Simulation summary

- Pd2InSi in P21/c: r2SCAN meta-GGA energy above the convex hull 0.0 meV/atom, cohesive energy E_c 4.40 eV atom⁻¹, DOS at E_F 0.23 per eV per atom, γ_band 2.20 mJ/(mol K²), density ρ 8.81 g/cm³
- tetragonal Pt12AuIn3 in P4/mmm, No. 123: r2SCAN meta-GGA energy above the convex hull 23 meV/atom, cohesive energy E_c 5.23 eV atom⁻¹, DOS at E_F 0.98 per eV per atom, γ_band 37.1 mJ/(mol K²), density ρ 18.6 g/cm³, formation energy with SOC -0.279 eV atom⁻¹